Simulation summary

| Compound | Space group | Theory | Remark | Result |
|---|---|---|---|---|
| monoclinic Bi2Sb2SeTe5 | Cm, monoclinic | PBE+D3(BJ) | - | unit cell volume 617.3 Å³; number of formula units Z 2 |
| Pb2Cd2BeSe5 | Cm | DFT (r2SCAN) | - | unit cell volume 573.9 Å³; number of atoms in the cell 20 |
| HfZrTeSe3 | C2/m | hybrid DFT (HSE06) | - | unit cell volume 714.0 Å³; number of formula units Z 4; volume per atom 29.75 Å³ |
| monoclinic VCoPd | C2/m, monoclinic | DFT (r2SCAN) | - | unit cell volume (12 atoms) 154.7 Å³; volume per atom 12.89 Å³ |
| orthorhombic TlOCl | Pmmn, orthorhombic | HSE06+D3 | - | unit cell volume (6 atoms) 121.6 Å³ |
| SiC | P3m1 | DFT-PBE | - | unit cell volume (8 atoms) 88.78 Å³; volume per atom 11.10 Å³ |
| rhombohedral ZnMnSn2O6 | R3, rhombohedral | r2SCAN+U | - | unit cell volume (hexagonal axes) 352.5 Å³; number of atoms in the cell 30 |
| trigonal Mg3HgZn2Te6 | P3m1, trigonal | DFT (r2SCAN) | - | unit cell volume (12 atoms) 387.7 Å³ |
| orthorhombic Fe2OF4·4H2O | Immm, orthorhombic | r2SCAN+U+rVV10 | - | unit cell volume (38 atoms) 384.6 Å³ |
| CaAs2O6 | C2/m | DFT (r2SCAN) | - | unit cell volume 264.2 Å³; number of atoms in the cell 18 |
| monoclinic K3SrCaY3Mn4O16 | P2_1/m, monoclinic | DFT (r2SCAN) | - | unit cell volume 694.4 Å³; number of atoms in the cell 56 |
| cubic ErS | Fm-3m, cubic | DFT (r2SCAN) | not the ground state | unit cell volume (Z = 4) 168.4 Å³ |
| monoclinic ZnInGa3 | Cm, monoclinic | OFR2 | - | unit cell volume 189.1 Å³; number of atoms in the cell 10 |
| FrKCl2 | R-3m | TPSS | - | unit cell volume (hexagonal axes, Z = 3) 478.8 Å³ |
| orthorhombic CrIrTe | Cmcm, orthorhombic | DFT (LDA) | - | unit cell volume 230.7 Å³; number of atoms in the cell 12 |
| orthorhombic In2Al2PBi3 | Pmm2, orthorhombic | DFT-PBEsol | - | unit cell volume 250.7 Å³; number of atoms in the cell 8; volume per atom 31.34 Å³ |